Simulation summary

Compound	Space group	Case	Theory	Calculated band gap E_g [eV]	experiment
tetragonal Be2SeS	No. 115	-	HSE06	3.40	-
orthorhombic Ba2RuPdZn	No. 44	-	WC	0.00	-
trigonal TiTa2C3	No. 164	-	r²SCAN	0.00	-
Sb3AsTe3	R-3m	-	HSE06	0.00	-
triclinic Ga2Al2Te5Se	No. 1	-	HSE06	1.48	-
tetragonal Cd2SnGeP4	No. 82	ε_biax = +1.2% in the (100) plane	revTPSS	0.71	-
hexagonal InAlO3	No. 194	-	DD-r²SCANH with spin-orbit coupling	5.44	-
GeO2	C2/m	+1% uniaxial strain along [001]	DD-RSH-CAM+SOC	9.42	unstrained GeO2 (rutile, P42/mnm): band gap 4.68 eV
Ge2SeTe	-	2D form, +1.5% uniaxial strain along the shortest lattice vector	GLLB-SC	1.09	-
rhombohedral Sn6NO	No. 148	fixed V6NO cell	HSE06	0.00	-
tetragonal FrLi3Al8Sb4Te8	No. 119	-	HSE06	1.77	-
trigonal Ba2IF3	No. 164	-	r²SCAN	5.47	-